{"formula": "TaVCrRu", "sg": "F-43m, cubic", "xc": "r2SCAN", "free-carrier plasma frequency [eV]": 3.38, "v_F,rms [×10⁵ m/s]": 4.28, "interconnect figure of merit ρλ [×10⁻¹⁶ Ω m²]": 20.4}
{"formula": "SnTa3S6", "sg": "P6_3/mcm, hexagonal", "xc": "G0W0 from r²SCAN", "band narrowing at E_F from r2SCAN to G0W0 [%]": -5, "G0W0 occupied bandwidth (r2SCAN starting point) [eV]": 7.10, "quasiparticle residue Z_F at the Fermi surface in G₀W₀ starting from r2SCAN": 0.668}